Simulation summary

Calculations on SrMn(AsO4)2 (C2/m, No. 12) with r2SCAN+U yield an energy separation to the next valence band of the same spin of 0.05 eV.